| Formula | Symmetry | Method | Result |
|---|---|---|---|
| PdRu2Y4 | R-3m | r2SCAN | E_hull 61 meV atom⁻¹; cohesive energy 5.20 eV atom⁻¹; N(EF) 0.42 per eV per atom; bare electronic specific heat coefficient γ 7.00 mJ/(mol K²); crystallographic density Dx 6.99 g/cm³ |
| 1T-PdSe2 | - | PBEsol+DMFT | γel 3.030 mJ/(mol K²) |